According to r2SCAN+rVV10, C8H20N14Ni (P-1, triclinic) has a Bader volume averaged over Ni sites of 9.3 Å³, a Bader volume averaged over C sites of 7.2 Å³, a Bader volume averaged over N sites of 12.5 Å³ and a Bader volume averaged over H sites of 5.0 Å³.
According to DFT-r2SCAN, Gd6O12W (R-3, rhombohedral) has a pressure derivative of the highest mode frequency of 4.5 cm-1/GPa, a mode gamma of the highest-energy phonon of 0.87, a smallest Gruneisen parameter of phonon modes at 50 cm-1 and above of 0.72 and a B0 of 150 GPa.
At the DFT-r2SCAN level, S2TeZn3 (Cc, monoclinic) shows a formation enthalpy of -0.80 eV/atom.
According to DFT-r2SCAN, Co3MnTi2 (Cmmm, orthorhombic) has a G of 101 GPa, a Young's modulus of elasticity of 253 GPa, a Poisson's ratio of 0.24, a ρ_calc of 7.08 g/cm3, a bulk modulus of elasticity of 165 GPa and a universal anisotropy index (5G_V/GR + KV/KR − 6) of 0.09.
According to DFT-PBEsol, marcasite-type chromium diantimonide has a formation enthalpy of 0.07 eV/atom.
According to DFT-r2SCAN, Ba2MnTe3 (Pnma, orthorhombic) has a mean combined spin moment of each Mn atom and the polarization it induces of 4.93 μ_B.
According to DFT-r2SCAN, BFeW (Pnma, orthorhombic) has a formation enthalpy of -0.30 eV/atom.
According to r2SCAN+U, Cl6GaLiNp (P4_2nm, tetragonal) has an average net Bader charge per Li atom of 0.93 e, an average net Bader charge per Ga atom of 0.79 e, an average net Bader charge per Np atom of 2.36 e and an average net Bader charge per Cl atom of -0.68 e.
According to DFT-r2SCAN, ordered Rh2As0.5P0.5 (P4/mmm, tetragonal) has a bulk modulus B of 226 GPa.
At the DFT-HSE06 level, BiMg2O6Zr (R3, rhombohedral) shows an electronic contribution to the dielectric constant of 4.99, a RI of 2.23, a linear birefringence of 0.093, a normal-incidence reflectivity from ε∞ of 0.145 and an αe of 16.4 Å³ per formula unit.
At the DFT-r2SCAN level, C2CaO6Sr (Pmc2_1, orthorhombic) shows a n (E ∥ a) of 1.689, a refractive index for light polarized along the b axis of 1.674 and an index of refraction for c-polarized light of 1.554.
According to r2SCAN + spin-orbit coupling, wurtzite-stannite CdCu2S4Si has an intrinsic carrier concentration ni at T = 900 K of 8.8e+15 cm^-3.
At the DFT-r2SCAN level, Hf5TiN5 (C2/m) shows a Bader volume averaged over Hf sites of 13.3 Å³, a Bader volume averaged over Ti sites of 8.6 Å³ and a Bader volume averaged over N sites of 12.0 Å³.
According to DFT-r2SCAN, Rb2HfSi2O7 (P21/m) has a hole effective mass along the b axis of 1.4 m_e, an effective mass of holes in the [101] direction of 2.2 m_e and an effective hole mass 14° away from the [10−1] direction of 35 m_e.
According to DFT-r2SCAN, F2N3Ti3 (I4/mmm, tetragonal) has an average volume per atom of 10.6 A^3/atom.
At the DFT-r2SCAN level, Mg5Pb3Rb2 (I4/mmm, tetragonal) shows a Bader volume averaged over Rb sites of 34.4 Å³, a Bader volume averaged over Mg sites of 9.8 Å³ and a Bader volume averaged over Pb sites of 64.8 Å³.